CoAg7 (space group Fmmm); DFT-r2SCAN (remark: another spin order may be lower); total magnetic moment: 1.97 μB per formula unit